{"formula": "LaYO3", "sg": "P3m1", "xc": "r²SCAN", "volume of the conventional unit cell [Å³]": 74.92, "number of formula units Z": 1}
{"formula": "B2 nickel monoaluminide", "sg": "Pm-3m, No. 221", "xc": "LDA", "volume of the conventional unit cell (2 atoms) [Å³]": 22.77}
{"formula": "V4Al23", "sg": "P63/mmc", "xc": "HSE12s", "volume of the conventional unit cell (54 atoms) [Å³]": 848.1, "volume per atom [Å³]": 15.71}
{"formula": "cubic AgGaSi", "sg": "F-43m, No. 216", "xc": "PET-OMat-S (machine-learned potential)", "volume of the conventional unit cell (12 atoms) [Å³]": 228.2, "volume per atom [Å³]": 19.02}
{"formula": "Y2PdAg", "sg": "Fm-3m", "xc": "WC", "volume of the conventional unit cell [Å³]": 348.8, "number of atoms in the cell": 16}
{"formula": "tetragonal AgAs₂Ga₃Se₂", "sg": "P-4m2, No. 115", "xc": "PET-MAD-S 1.6 (machine-learned potential)", "volume of the conventional unit cell [Å³]": 191.3, "number of atoms in the cell": 8}
{"formula": "Ir4Ni", "sg": "I4/m", "xc": "r²SCAN", "volume of the conventional unit cell [Å³]": 135.5, "number of atoms in the cell": 10}
{"formula": "Sc4Au3Cu", "sg": "P4/mmm", "xc": "vdW-DF3-opt1", "volume of the conventional unit cell (Z = 1) [Å³]": 146.9}